Calculations on InGaNAs in No. 160 with PET-MAD-S 1.6 (machine-learned potential) yield a unit cell volume (hexagonal axes) of 227.6 Å³ and a number of atoms in the cell of 12.
Calculations on Ta2Mn in No. 140 with r²SCAN yield a unit-cell volume of 193.8 Å³ and a number of atoms in the cell of 12.
With r²SCAN, we obtain for YRu2As2 in No. 139 a unit cell volume (10 atoms) of 174.6 Å³.
Calculations on Cu3AsS4 in No. 215 with BEEF-vdW yield a cell volume V (8 atoms) of 154.0 Å³.
Calculations on Mg8Al8O7N8S in No. 1 with HSE yield a volume of the conventional unit cell (Z = 1) of 368.6 Å³.
Calculations on NaTaW3O12 in No. 15 with HSE yield a unit cell volume (Z = 4) of 1100 Å³.
Calculations on SrZrO3 in P4mm with GGA-PBEsol yield a unit-cell volume (5 atoms) of 70.49 Å³.
With GGA-PBEsol, we obtain for Hf3NbN4 in No. 12 a unit cell volume of 177.8 Å³ and a number of atoms in the cell of 16.